Calculated properties

## β-AgI [P63mc]
optB86b-vdW results
cell volume V (4 atoms): 139.5 Å³

## TiAl2 [#63]
DFT-LDA results
unit-cell volume: 184.9 Å³
number of formula units Z: 4

## LiY2Ti2O5S2 [#71]
r2SCAN meta-GGA results
cell volume (Z = 2): 335.0 Å³

## Cu2Ga2Te3Se [#5]
r²SCAN+rVV10 results
volume of the conventional unit cell: 408.6 Å³
number of atoms in the cell: 16

## B3 AlP
rSCAN results
unit cell volume: 163.9 Å³
number of formula units Z: 4

## ZrTiO4 [#5]
rigid-ion Morse (force field) results
volume of the conventional unit cell: 630.0 Å³
number of atoms in the cell: 24

## AgIrF6 [#148]
r²SCAN+rVV10 results
unit cell volume (hexagonal axes, 24 atoms): 326.9 Å³

## BaSrHf2O6 [#225]
r2SCAN meta-GGA results
volume of the conventional unit cell (40 atoms): 571.2 Å³

## Na2MgZnAs2 [P-4m2]
HSE06 hybrid DFT results
unit-cell volume: 131.1 Å³
number of atoms in the cell: 6

## LiMgPdSb [#216]
r²SCAN+rVV10 results
cell volume V: 280.6 Å³
number of atoms in the cell: 16
volume per atom: 17.54 Å³

## MgNiSi [#129]
r2SCAN meta-GGA results
volume of the unit cell (Z = 2): 89.22 Å³

## Hf2TiCN2 [I4mm]
MACE-MPA-0 (machine-learned potential) results
cell volume V (Z = 2): 135.2 Å³
volume per atom: 11.27 Å³

## In2GaBAs4 [Pmm2]
DFT-LDA results
unit cell volume (Z = 1): 175.9 Å³

## SbSI [#156]
PET-OMat-S+D3(BJ) (machine-learned potential) results
unit cell volume: 90.14 Å³
number of formula units Z: 1

## Ru3Co3Ni [#107]
r2SCAN meta-GGA results
remark: doubtful
volume of the unit cell: 171.6 Å³
number of atoms in the cell: 14

## In4Al2P3Sb3 [#156]
MACE-MPA-0 (machine-learned potential) results
conventional cell volume: 349.3 Å³
number of formula units Z: 1

## CsCl-type CoSi [Pm-3m]
r2SCAN meta-GGA results
conventional cell volume (2 atoms): 21.09 Å³
volume per atom: 10.54 Å³

## ErTeI [Pmmn]
r²SCAN+rVV10 results
cell volume V: 222.0 Å³
number of formula units Z: 2

## Ge2ZrTiO8 [#10]
MACE-MPA-0 (machine-learned potential) results
unit cell volume: 130.3 Å³
number of atoms in the cell: 12
volume per atom: 10.85 Å³

## CdAl11 [Amm2]
RPBE results
unit cell volume: 413.9 Å³
number of atoms in the cell: 24

## Na2Sr2Ag15 [#166]
r2SCAN meta-GGA results
cell volume (hexagonal axes, Z = 3): 1170 Å³
volume per atom: 20.52 Å³

## Co3Ag2Cu [P3m1]
PET-OMat-S (machine-learned potential) results
volume of the unit cell (12 atoms): 161.6 Å³
volume per atom: 13.47 Å³

## Ti2MnCo5B2 [#127]
r2SCAN meta-GGA results
unit cell volume (Z = 2): 210.0 Å³

## K2SrCdCl6 [#225]
optB88-vdW results
unit-cell volume (Z = 4): 1269 Å³
volume per atom: 31.72 Å³